compound & space group & functional & result \\
\hline
KTcO(AsO$_{4}$) & P$\bar{1}$, No. 2 & DFT (r2SCAN) & unit cell volume (Z = 2) 207.7 Å³ \\
Cd$_{2}$STe & P3m1, No. 156 & PBE+D3(BJ) & unit cell volume 119.1 Å³; number of formula units Z 1 \\